DFT results

compound  space group  method  result
Na2AuO2  I4/mmm, #139  r²SCAN  energy above the hull (EAH) 69 meV per atom; E_coh per atom 3.31 eV/atom; density of states at the Fermi level 0.49 per eV per atom; bare electronic specific heat coefficient γ 5.75 mJ/(mol K²); ρ 6.25 g/cm^3; energy of formation including the spin-orbit interaction -1.069 eV/atom
MoNi2Ru  I-4m2, #119  r²SCAN  energy above the hull (EAH) 48 meV per atom; E_coh per atom 5.31 eV/atom; density of states at the Fermi level 0.85 per eV per atom; bare electronic specific heat coefficient γ 8.04 mJ/(mol K²); ρ 10.44 g/cm^3